Q: What does DFT (r2SCAN) give for Sr2PtN2 [I4/mmm] (at 300 kelvin)?
A: The single-grain lattice thermal conductivity κl (a axis, 100 nm grain) is 4.6 W/m·K, the b-axis lattice thermal conductivity of a single 100 nm grain is 4.6 W/m·K and the grain-interior phonon thermal conductivity parallel to c at 100 nm grain size is 6.9 W/m·K.

Q: What does DFT (r2SCAN) give for ZnTeO3 [Pbca] (at 300 kelvin)?
A: The single-grain lattice thermal conductivity κl (a axis, 100 nm grain) is 1.6 W/m·K, the b-axis lattice thermal conductivity of a single 100 nm grain is 1.6 W/m·K and the grain-interior phonon thermal conductivity parallel to c at 100 nm grain size is 0.94 W/m·K.